Simulation summary

BCZr2 [#63] was studied in r2SCAN, where its formation energy from the elements equals -0.9 eV per atom.
Br6CsPuY [#163] was studied in r2SCAN+rVV10, where its magnetization equals 0.19 T.
C11H11NO3S [#2] was studied in r2SCAN+rVV10 shifted to the HSE06 gap, where its long-wavelength index of refraction equals 1.80, its optical dielectric constant equals 3.25, its n at 589 nm equals 1.85, its long-wavelength Δn equals 0.395, its birefringence (λ = 589 nm) equals 0.450 and its ν_d equals 23.
CsNpTe3Zn [#63] was studied in HSE06, where its calculated smallest direct gap equals 1.57 eV.
Within r2SCAN+rVV10, zinc-blende aluminum antimonide (110) on a rhombohedral copper aluminum oxide (01-12) substrate is found to have an interfacial work of separation of 0.978 J m⁻², a shortest interfacial contact distance of 1.92 Å and an interfacial dipole shift of 1.17 eV.
Within PET-MAD-S 1.6+D3(BJ) (machine-learned potential), PtS5SeSn2 [#8] is found to have a lowest zone-center optical phonon frequency (negative if imaginary) of 65.78 cm-1.
Al3GeSr4 [#25] was studied in r2SCAN, where its mean atomic volume equals 32 Å³/atom.
Hole transport in Cl6Cs4Pb [#167] was studied in HSE06 + spin-orbit coupling (remark: The holes are so heavy that they may hop rather than move in bands, which the calculation assumes), where its thermopower S with 1e+18 carriers/cm³ at 600 K equals 760 μV K⁻¹, its thermopower S with 1e+19 carriers/cm³ at 600 K equals 562 μV K⁻¹, its thermopower S with 1e+20 carriers/cm³ at 600 K equals 362 μV K⁻¹ and its thermopower S with 1e+21 carriers/cm³ at 600 K equals 153 μV K⁻¹.
Niobium incorporated on the hafnium sublattice (Nb_Hf) in HfN2Zr3 [#65] (1 in every 4 substituted) was studied in optB88-vdW (remark: doubtful: it includes the strain energy of another functional's geometry), where its ΔE_sub equals 0.6 eV.
A neutral P vacancy (site 5 of 5) in In7P5Sb2 [R3m] (42-atom cell, from the pure elements) was studied in LDA (remark: doubtful: it includes the strain energy of another functional's geometry), where its formation energy equals 2.1 eV.
TiSbSe3 [Pnma] was studied in r2SCAN+rVV10, where its electric field gradient V_zz at Ti equals -4.39 ×10²¹ V/m², its Ti-site field-gradient asymmetry parameter equals 0.20, its magnitude of e²qQ/h at the Ti site equals 26.2 MHz, its position of the highest-frequency peak in the titanium NQR spectrum equals 5.59 MHz, its electric field gradient V_zz at Sb equals -21.4 ×10²¹ V/m² and its Sb-site field-gradient asymmetry parameter equals 0.26.
Within r2SCAN, AlMn2W [#123] is found to have a color coordinate L* of 80, a CIELAB a* of 2, a color parameter b* of 3 and a chroma (C*_ab) of 3.